- Y3IrC4 (Immm): r²SCAN N(E_F) with SOC 0.33 per eV per atom, cohesive energy with SOC 6.60 eV/atom
- BaAgSn2Se6 (C2/c): r²SCAN+rVV10 N(E_F) with SOC 0.30 per eV per atom
- CaIr3B2 (P6/mmm): r²SCAN N(E_F) with SOC 0.15 per eV per atom, cohesive energy with SOC 6.24 eV/atom
- HfZrNiP (P21/m): r²SCAN N(E_F) with SOC 0.46 per eV per atom, cohesive energy with SOC 5.97 eV/atom
- La6Sb2Se3S (C2/m): r²SCAN+rVV10 N(E_F) with SOC 0.42 per eV per atom
- TcRh6Sn (P4/mmm): r²SCAN N(E_F) with SOC 0.66 per eV per atom
- Mg3PtIn (Pmmn): r²SCAN N(E_F) with SOC 0.33 per eV per atom
- Co6RhPt (P-6m2): r²SCAN N(E_F) with SOC 0.78 per eV per atom, cohesive energy with SOC 4.82 eV/atom